{"formula": "PbSe", "sg": "Cmcm", "case": "(001) surface, ending in half a plane of PbSe over PbSe, from the bulk band edges", "xc": "r2SCAN+rVV10", "surface ionization potential [eV]": 4.95}
{"formula": "Ag3 N5 O6", "sg": "Cmc2₁", "case": "(110)-oriented surface, terminated by O over O, N (out of AgNO), AgO (out of AgNO) and AgNO₂, from the bulk band edges", "xc": "HSE", "surface ionization potential [eV]": 7.19}